Calculated properties

Within PBEsol+DMFT, tetragonal Os₄MnV₅ (space group P4/mmm) is found to have an electronic specific-heat coefficient γ of 33.18 mJ/(mol K²). Within PBEsol+DMFT, the (110) surface of BaRu2O8 (space group C2/m) (4.7 Å film) is found to have an electronic specific-heat coefficient γ of 60.61 mJ/(mol K²). alpha-sodium manganese dioxide (NaMnO2) was studied in r2SCAN+U, where its heat capacity at constant volume (50 K) equals 7.6 J/(mol K), its heat capacity at constant volume (100 K) equals 30.4 J/(mol K), its heat capacity at constant volume (200 K) equals 63.2 J/(mol K), its heat capacity at constant volume (298 K) equals 78.8 J/(mol K), its heat capacity at constant volume (600 K) equals 93.6 J/(mol K) and its heat capacity at constant volume (1000 K) equals 97.6 J/(mol K). orthorhombic ZnSrBaS₃ (space group Pnma) was studied in r2SCAN+rVV10, where its 50 K vibrational entropy equals 22.2 J/(mol K), its 100 K vibrational entropy equals 70.2 J/(mol K), its 200 K vibrational entropy equals 150.0 J/(mol K), its 298 K vibrational entropy equals 204.0 J/(mol K), its 600 K vibrational entropy equals 304.8 J/(mol K) and its 1000 K vibrational entropy equals 381.0 J/(mol K). amorphous Si57Sr22Zr15Al6 oxide was studied in r2SCAN+rVV10 (remark: a learned potential made the glass), where its vibrational entropy (300 K) equals 2.09 k_B per atom and its vibrational zero-point energy equals 88.3 meV per atom. monoclinic CaMnTiP₃O₁₂ (space group Cc) was studied in r2SCAN+U, where its heat capacity at constant volume (50 K) equals 45 J/(mol K), its heat capacity at constant volume (100 K) equals 121 J/(mol K), its heat capacity at constant volume (200 K) equals 229 J/(mol K), its heat capacity at constant volume (298 K) equals 295 J/(mol K), its heat capacity at constant volume (600 K) equals 389 J/(mol K) and its heat capacity at constant volume (1000 K) equals 425 J/(mol K). triclinic C₇H₁₀O₅ (space group P1) was studied in r2SCAN+rVV10, where its 50 K vibrational entropy equals 31 J/(mol K), its 100 K vibrational entropy equals 73 J/(mol K), its 200 K vibrational entropy equals 141 J/(mol K), its 298 K vibrational entropy equals 200 J/(mol K), its 600 K vibrational entropy equals 376 J/(mol K) and its 1000 K vibrational entropy equals 568 J/(mol K). trigonal Zn₂Ni₂Ge (space group P3̄m1) was studied in r2SCAN meta-GGA, where its energy above the convex hull equals 17 meV per atom, its cohesive energy (E_coh) equals 3.45 eV/atom, its density of states at the Fermi level equals 0.41 per eV per atom, its band-structure Sommerfeld coefficient γ_band equals 4.85 mJ/(mol K²) and its crystallographic density D_x equals 7.92 g/cm3. Within r2SCAN meta-GGA, tetragonal In₂Zn₂Ba (space group I4/mmm) is found to have an energy above the convex hull of 35 meV per atom, a cohesive energy (E_coh) of 2.37 eV/atom, a density of states at the Fermi level of 0.43 per eV per atom, a band-structure Sommerfeld coefficient γ_band of 5.00 mJ/(mol K²) and a crystallographic density D_x of 6.56 g/cm3. hexagonal GaTiPt₂ (space group P6₃/mmc) was studied in r2SCAN meta-GGA, where its energy above the convex hull equals 0.0 meV per atom, its cohesive energy (E_coh) equals 5.62 eV/atom, its density of states at the Fermi level equals 0.48 per eV per atom, its band-structure Sommerfeld coefficient γ_band equals 4.48 mJ/(mol K²), its crystallographic density D_x equals 13.18 g/cm3 and its formation energy E_f calculated with spin–orbit coupling (SOC) equals -0.884 eV/atom. Within PBEsol+DMFT, RuN2 (space group Pnnm) is found to have an electronic specific-heat coefficient γ of 3.942 mJ/(mol K²). Mg3Y2Co2 (space group C2/m) was studied in PBEsol+DMFT, where its electronic specific-heat coefficient γ equals 17.920 mJ/(mol K²).